{"compound": "C16H12ClNO2S", "space_group": "Cc", "method": "r2SCAN+rVV10", "E_hull [meV/atom]": 259, "E_coh [eV/atom]": 5.14, "crystal density [g/cm³]": 1.54}
{"compound": "intermetallic HfAuGa", "space_group": "F-43m", "system": "197Au Mössbauer spectroscopy", "method": "DFT (r2SCAN)", "Au Mössbauer ΔEQ [mm/s]": 0.00}
{"compound": "intermetallic CrCoIr2", "space_group": "Cmcm", "method": "r2SCAN+SOC", "Cr orbital magnetic moment (spin quantization axis along c) [Bohr magnetons]": 0.043, "Co orbital magnetic moment (spin quantization axis along c) [Bohr magnetons]": 0.083, "orbital moment μL of Cr for b-axis magnetisation [Bohr magnetons]": 0.061, "orbital moment μL of Co for b-axis magnetisation [Bohr magnetons]": 0.074}
{"compound": "C5H4O2S3", "space_group": "P2_1/c", "method": "r2SCAN+rVV10", "E_hull [meV/atom]": 347, "E_coh [eV/atom]": 4.60, "crystal density [g/cm³]": 1.87}